{"formula": "CrFeCoSi", "sg": "#216", "xc": "r2SCAN", "free-carrier plasma frequency [eV]": 2.34, "rms electron group velocity at EF [×10⁵ m/s]": 2.18, "resistivity–mean free path product (ρλ) [×10⁻¹⁶ Ω m²]": 21.7, "transport spin polarization Pt [%]": 100}
{"formula": "ZrW4O12", "sg": "#139", "xc": "r2SCAN+U", "me* in the ab plane [mₑ]": 0.73, "electron effective mass me* along the c direction [mₑ]": 0.30}